Calculated properties

| formula | space group | case | functional | remark | result |
|---|---|---|---|---|---|
| Au1 Cu4 Si1 | Imma, no. 74 | - | r²SCAN | - | average Cu Bader charge 0.08 e; average Au Bader charge -0.49 e; average Si Bader charge 0.18 e |
| F6 V1 Zn1 | C2/m, no. 12 | - | r2SCAN+U | - | Nv at 300 K 2.1e+21 cm^-3; energy separation to the next valence band of the same spin 1.87 eV; absolute energy difference between the majority- and minority-spin VBMs 1.93 eV |
| alpha-alumina | - | (Cl_O–F_O) defect complex | r²SCAN | the host may rearrange around Cl_O(-1) | binding energy Eb ((Cl_O–F_O)^-2 formed from Cl_O^-1 + F_O^-1, positive means attraction) 1.69 eV |
| Ba2YCu4O8 | Cmmm | - | r²SCAN | - | product of resistivity and electron mean free path along the least favourable axis 703 ×10⁻¹⁶ Ω m² |
| Pd3Au3InAl2 | P-62m | - | r²SCAN | - | calculated band gap including spin-orbit coupling 0.00 eV |
| Pt1 Rh1 Si1 | F-43m, no. 216 | Zn_Pt center, 1 in 8 | r²SCAN | - | mean density of states in a window of roughly ±0.4 eV centred on EF 0.258 states/eV per atom |
| Ba1 Zn5 | Cmcm, no. 63 | - | r²SCAN | - | √⟨u²⟩ per Cartesian component for Ba at 298 K 0.107 Å; √⟨u²⟩ per Cartesian component for Zn at 298 K 0.106 Å |
| Mg3 Mn1 N4 Sc1 | P2_1/m, no. 11 | - | r²SCAN | - | calculated density 3.47 g/cm^3; energy relative to competing phases 142 meV/atom; cohesive energy Ec 4.52 eV/atom; electronic density of states at the Fermi level N(EF) 0.08 per eV per atom |
| CsKZrS3 | C2/c | Tb on K's site | DD-RSH-CAM | further charges may be stable; 4f levels left out | transition level ε(+2/+1) measured from the VBM 2.94 eV; transition level ε(+2/+1) measured down from the CBM 1.07 eV |
| Au2 Ga2 In1 | P2_1/m, no. 11 | - | r²SCAN | - | unscreened Drude plasma energy 5.84 eV; smallest eigenvalue of the unscreened plasma frequency tensor 4.93 eV; lowest bulk plasmon energy 12.49 eV; localised surface plasmon Q factor (−ε1/ε2) for 633 nm light 0.72; opaque-surface solar absorptance α_sol 24 %; visible light transmittance of a 10 nm film 16 % |
| Ba2Pd3SnSb4 | P-4m2 | - | r2SCAN+rVV10 | - | calculated band gap including spin-orbit coupling 0.00 eV |
| Ba1 Mg1 Zn2 | R3m, no. 160 | +1% uniaxial strain along [0001] | PBEsol | - | atomic volume 26.6 A^3/atom |
| Fm-3m NbN(100) on I4/mmm Ca4Sb2O(001) | - | - | r2SCAN+rVV10 | this method failed a lab check: work of separation | interfacial work of separation 0.990 J m⁻² |
| As4 O9 Y2 | P-1, no. 2 | - | r²SCAN | - | rms displacement of Y along the a axis at 298 K 0.079 Å; root mean square displacement (RMSD) of Y along the crystallographic b axis at 298 K 0.074 Å; root-mean-square displacement of yttrium along the c axis at 298 K 0.102 Å; rms displacement of As along the a axis at 298 K 0.113 Å; root mean square displacement (RMSD) of As along the crystallographic b axis at 298 K 0.093 Å; root-mean-square displacement of arsenic along the c axis at 298 K 0.092 Å |
| Cu8 Mn1 Zn2 | P-1, no. 2 | - | r²SCAN | - | elastic constant C44 53.4 GPa; elastic constant C55 63.5 GPa; elastic constant C66 48.5 GPa; elastic constant C14 3.3 GPa; elastic constant C15 7.2 GPa; elastic constant C16 -26.6 GPa |
| Ge1 In1 P1 | Cm, no. 8 | - | PBEsol | - | formation enthalpy 0.16 eV/atom |
| In3 Na3 O8 Pb1 | R-3m, no. 166 | - | r²SCAN | - | in-plane electron effective mass m*ab 0.31 m0; electron effective mass along [001] 0.43 m0 |
| Ca3MgSe4 | P4/mmm | - | HSE06 | - | calculated lowest direct bandgap 2.94 eV |
| Al2GeSe | I-42d | electrons | HSE06 + SOC | - | thermopower S with 1e+18 carriers/cm³ at 300 K -437 μV K⁻¹; thermopower S with 1e+19 carriers/cm³ at 300 K -247 μV K⁻¹; thermopower S with 1e+20 carriers/cm³ at 300 K -100 μV K⁻¹; thermopower S with 1e+21 carriers/cm³ at 300 K -28 μV K⁻¹ |
| Ag1 Cu1 Hg1 S4 Si1 | I-4, no. 82 | La_Hg center, in the growth that favours it most | r2SCAN with HSE06 band edges | - | defect formation energy ΔHD,q (q = +1, EF = EV) 0.34 eV; defect formation energy ΔHD,q (q = 0, EF = EV) 1.78 eV; defect formation energy ΔHD,q (q = -1, EF = EV) 3.79 eV |
| Cu2 Sc3 Zn3 | P-62m, no. 189 | - | r²SCAN | - | calculated bandgap energy 0.00 eV |
| Al1 Ni5 Te2 | I4/mmm, no. 139 | - | r2SCAN+rVV10 | - | 5p-projected electron count per Te site in the occupied bands 4.2; occupied Te 5p band center relative to the Fermi level -3.78 eV |
| B4 Ga3 Pt9 | P-62c, no. 190 | B–Ga exchange defect, charge: 0 | r²SCAN | - | close anti-site pair energy 1.55 eV |
| nickel tantalate | P4_2/mnm, no. 136 | - | r2SCAN+U | - | gravimetric heat capacity (T = 300 K) 0.333 J/(g K) |
| Ga1 Rh4 Ti5 | P4/mmm, no. 123 | - | r²SCAN | - | unscreened Drude plasma energy 4.52 eV; smallest eigenvalue of the unscreened plasma frequency tensor 2.94 eV; lowest bulk plasmon energy 12.37 eV; opaque-surface solar absorptance α_sol 42 %; visible light transmittance of a 10 nm film 28 %; hyperbolic bandwidth 0.00 eV |
| Au3 Ge4 Sr2 Zn1 | P-4m2, no. 115 | - | r²SCAN | - | reflectivity at 450 nm 47 %; reflectivity at 550 nm 44 %; reflectivity at 633 nm 47 %; reflectivity at 650 nm 48 % |
| Ca1 La1 S4 Sr2 | P2/m, no. 10 | - | r2SCAN+rVV10 | - | Sr 4d PDOS at EF (states/eV/Sr atom) 0.30; Ca 3d PDOS at EF (states/eV/Ca atom) 0.21; La 5d PDOS at EF (states/eV/La atom) 0.83; La 4f PDOS at EF (states/eV/La atom) 0.098; S 3p PDOS at EF (states/eV/S atom) 0.031 |
| Ba2 In5 Mg3 | P-4m2, no. 115 | - | r²SCAN | - | ωp 3.90 eV; vF,rms 6.83 ×10⁵ m/s; ρλ 22.9 ×10⁻¹⁶ Ω m²; lowest plasma frequency ωp 3.17 eV; largest principal value of ωp 4.22 eV; product of bulk resistivity and mean free path (ρ0λ) along the optimal axis 20.0 ×10⁻¹⁶ Ω m² |
| Cu5 Ge2 S7 | C2, no. 5 | - | r²SCAN | - | formation enthalpy -0.43 eV/atom |
| As3 B2 Ga2 N1 | Cm, no. 8 | - | HSE06 | - | atomic volume 15.2 A^3/atom |
| Mg2V2O7 | P-1 | Al on Mg's site, site 2i at 0.01 0.29 0.08 | r2SCAN with HSE06 band edges | further charges may be stable | transition level ε(+1/0) measured from the VBM 3.20 eV; transition level ε(+1/0) measured down from the CBM 1.12 eV |
| Ir3 Na3 S5 Se1 | Cm, no. 8 | - | PBEsol | - | formation enthalpy -0.71 eV/atom |